r²SCAN run on Ta5Mo4Fe (space group P4/mmm), (105) surface finished: work function = 4.63 eV
r²SCAN run on Cu1 La1 Si1 (space group #194), (10-13) surface plane finished: work function = 3.01 eV
HSE06 run on Cr1 V5 W2 (space group #139), (100) surface plane, 8.5 Å thick layer finished: work function = 4.93 eV
GGA-PBEsol run on La3Y2, (10-11) film, about 9 Å thick ({733} on the underlying cubic axes), with Lu for the outermost Y finished: work function = 3.13 eV
r²SCAN run on Al3 Tc1 Zr2 (space group #194), (21-30) surface plane finished: work function = 3.91 eV
HSE06 run on Bi1 In5 Mg2 (space group #55), (100) surface plane, 13.6 Å thick layer (remark: doubtful: the cells may differ in a second way, such as a distortion that only some of them made, so their differences needn't come from the stated change) finished: work function = 3.87 eV
r²SCAN run on Cs1 F6 Ni2 (space group #227), (100) surface plane, 2 F (out of CsF4) termination above F finished: work function = 7.57 eV
r²SCAN run on orthorhombic Cu2GeSe3 (space group #44), (101) surface plane, 3 Se termination above Ge finished: work function = 5.90 eV
r²SCAN run on Heusler Ni2ZrGa (space group #225), (110) surface plane, Ni2ZrGa termination above Ni2ZrGa finished: work function = 3.86 eV
r²SCAN run on antiperovskite Co3AlC, (100) surface plane, Co2C termination above CoAl finished: work function = 5.02 eV
r²SCAN run on C2 Si1 Ta3 (space group #194), (0001) surface plane, Si termination above Ta finished: work function = 5.83 eV
r²SCAN run on Nb1 Ti6 Zn5 (space group #65), (021) surface plane, Ti termination above Zn, Ti and Zn finished: work function = 3.52 eV
r²SCAN+rVV10 run on Al5 Co1 Ni2 Ru2 (space group #99), (110) surface plane, 6.2 Å thick layer finished: work function = 4.95 eV
r²SCAN+rVV10 run on TiSiTe (space group P-3m1), (0001) surface finished: work function = 5.28 eV
r²SCAN run on Ge1 La1 N1 Pd1 (space group #129), (100) surface plane, 7.9 Å thick layer finished: work function = 2.82 eV
r²SCAN run on Rh1 Sn2 (space group #140), (110) surface plane, 2 Sn termination above Sn finished: work function = 4.49 eV
r²SCAN run on clathrate-II CsNa2Si17, (110) surface plane, 2 Si termination above Na and 3 Si finished: work function = 3.73 eV
r²SCAN run on LaMg2Ni9 (space group R-3m), (10-11) surface, ending in Ni over Mg finished: work function = 3.93 eV
GGA-PBEsol run on Sc4 Si1 Te3 (space group #139), (100) surface plane, 8.5 Å thick layer finished: work function = 3.49 eV
r²SCAN run on C15 HfCo2, (311) surface plane finished: work function = 4.24 eV
r²SCAN run on Bi1 Ge1 La4 Pb2 Sr1 (space group #12), (100) surface plane finished: work function = 2.77 eV
r²SCAN run on Ni2 Pd2 Pt5 (space group #139), (105) surface plane finished: work function = 5.11 eV
r²SCAN run on FeBeB (space group Cmcm), (131) surface finished: work function = 4.69 eV
r²SCAN run on BaPdSi (space group P213), (111) surface, ending in Si over 3 Pd finished: work function = 3.36 eV